DFT results

Crystal & Symmetry & Case & Method & Remark & Result \\
\hline
PdRaTeO$_{6}$ & #149 & - & DFT-r2SCAN & - & electron DOS mass m$_{de}$ 3.2 m_e; effective density of states at the conduction band edge at room temperature 1.5e+20 per cm³; ΔE to next CB 0.51 eV; hole effective mass 4.4 m_e; hole density-of-states effective mass 5.7 m_e; effective valence band density of states (300 K) 3.4e+20 per cm³ \\
Rb$_{2}$PuB$_{2}$O$_{6}$ & #166 & - & r2SCAN+U & - & net spin moment 0.36 Bohr magnetons per atom \\
Cu$_{4}$TiMg$_{2}$Sc & #123 & - & DFT-r2SCAN & - & density of electronic states at ε$_{F}$ 0.65 per eV per atom \\
GaVTi$_{2}$C & #123 & - & DFT-r2SCAN & - & CIE L* 76; colour parameter a* -1; b* (CIELAB color) -5; CIELAB chroma 5 \\
CuCsTe & #12 & - & r2SCAN+rVV10 shifted to the HSE06 gap & - & refractive index at 589 nm at 33° to the c axis 2.22; principal refractive index at 589 nm (46° from a) 2.73; index of refraction along b at a wavelength of 589 nm 2.85 \\
ZnCu$_{4}$NiMg$_{2}$ & #123 & - & DFT-r2SCAN & - & real part of the dielectric constant at a wavelength of 633 nm -16; ε$_{2}$ at 633 nm 14 \\
WTa$_{2}$Te$_{6}$ & #12 & - & r2SCAN+rVV10 & - & real part of the dielectric constant at a wavelength of 633 nm 13; ε$_{2}$ at 633 nm 9.5 \\
SnN$_{2}$S$_{2}$ & #12 & - & r2SCAN+rVV10 & without LO-TO splitting & ω$_{max}$(Γ) 2401 1/cm \\
wurtzite gallium mononitride & - & - & PET-MAD-S 1.6 (machine-learned potential) & - & lowest optical-branch frequency at the BZ center (negative for an imaginary mode) 142.5 1/cm \\
BiPO$_{4}$ (bismuth orthophosphate) & #63 & - & r2SCAN+D4 & - & static dielectric constant κ 72.7 \\
Rb$_{2}$CrO$_{4}$ (dirubidium chromate) & #62 & p-type carriers & HSE06 with spin–orbit coupling & The holes are so heavy that they may hop rather than move in bands, which the calculation assumes & Seebeck coefficient at 900 K and a carrier concentration of 1e+18 cm⁻³ 878 uV/K; Seebeck coefficient at 900 K and a carrier concentration of 1e+19 cm⁻³ 680 uV/K; Seebeck coefficient at 900 K and a carrier concentration of 1e+20 cm⁻³ 481 uV/K; Seebeck coefficient at 900 K and a carrier concentration of 1e+21 cm⁻³ 282 uV/K \\
CdCo(AsO4)(OH) & Pnma & - & r2SCAN+U & - & C44 43.4 GPa; C55 40.9 GPa; C66 25.2 GPa \\
CeNF & #129 & - & DFT-r2SCAN & - & vibrational contribution to the free energy at 50 K 51 meV/atom; vibrational contribution to the free energy at 100 K 49 meV/atom; vibrational contribution to the free energy at 200 K 38 meV/atom; vibrational contribution to the free energy at 298 K 17 meV/atom; vibrational contribution to the free energy at 600 K -84 meV/atom; vibrational contribution to the free energy at 1000 K -276 meV/atom \\
Gd$_{2}$Ti$_{2}$O$_{7}$ (gadolinium titanate) & #12 & (1 1 0) slab, terminated by O over O and Gd, from the bulk band edges & DFT-HSE06 & - & E$_{vac}$ − E$_{CBM}$ 2.16 eV \\
C$_{2}$H$_{6}$N$_{8}$O$_{3}$Pb & #14 & - & r2SCAN+rVV10 & - & valence-band separation E$_{v1}$ − E$_{v2}$ 0.00 eV \\
Fe5Pd6Au & Immm & - & DFT-r2SCAN & - & density of electronic states at ε$_{F}$ 0.55 per eV per atom \\